Al2 S5 Zn2 (space group No. 5), carriers: electrons / full matrix elements in PBEsol, on HSE06's bands / full-matrix-element electron mobility: 140 cm²/Vs
Al1 As2 K2 Na1 (space group No. 72) / full matrix elements in PBEsol, on HSE06's bands / full-matrix-element electron mobility: 280 cm²/Vs
Ag2S3 (space group Fdd2) / full matrix elements in PBEsol, on HSE06's bands / full-matrix-element electron mobility: 24 cm²/Vs